DFT results

Formula, Symmetry, System, Theory, Linear specific heat coefficient γ [mJ/(mol K²)]
Co6FeHf2, "C2/m, no. 12", -, PBEsol+DMFT, 120.06
V3ScB8, "P6/mmm, no. 191", -, PBEsol+DMFT, 9.84
CuPt2Co, -, "(110) slab, t ≈ 8 Å, outermost Co atoms replaced with Al", PBEsol+DMFT, 43.28
Ti2TaS2Se4, "Cm, no. 8", -1.5% (001) biaxial strain, PBEsol+DMFT, 10.863
MoScC2, "P63/mmc, no. 194", -, PBEsol+DMFT, 7.448
IrRuO4, "I41md, no. 109", "(110) surface, film 6.7 angstroms in thickness", PBEsol+DMFT, 17.076
Cu3Ni5, "Cmmm, no. 65", -, PBEsol+DMFT, 72.944
RuTa2N, "P-6m2, no. 187", -, PBEsol+DMFT, 10.484
Ta3Hf2Cr3C8, "P2/m, no. 10", [001] axis strained uniaxially by +4.5%, PBEsol+DMFT, 67.68
CoAsTe, "Pmn21, no. 31", -, PBEsol+DMFT, 1.869
Pd2Mo, "I4/mmm, no. 139", -, PBEsol+DMFT, 6.105
ZnPdRuCa2, "Imm2, no. 44", -, PBEsol+DMFT, 8.040
In3Cd2ZnV, "C2/m, no. 12", -, PBEsol+DMFT, 10.150
Al3Co2, "P-3m1, no. 164", -2% (11-20) biaxial strain, PBEsol+DMFT, 12.645
Al3ZnNi2Y3, "P-62m, no. 189", -, PBEsol+DMFT, 13.275
AlMoSb, "I4mm, no. 107", -, PBEsol+DMFT, 0.942
Sc2TiAuC, P4/mmm, at 4 GPa, PBEsol+DMFT, 7.785
alpha-PtTi, -, -, PBEsol+DMFT, 5.752
Mo2CoPt2CuAl2, P-4m2, -, PBEsol+DMFT, 31.768
Al4Ni2CoRh, "Amm2, no. 38", -, PBEsol+DMFT, 13.576
Co3V, "Pm-3m, no. 221", "(111) surface, film 8.0 angstroms in thickness", PBEsol+DMFT, 22.344
CoMn4Hf5, "P4/mmm, no. 123", -, PBEsol+DMFT, 37.38
Al2PtCo2IrTi2, "P-4m2, no. 115", -, PBEsol+DMFT, 48.136
GaCr4, "I4/m, no. 87", -, PBEsol+DMFT, 11.430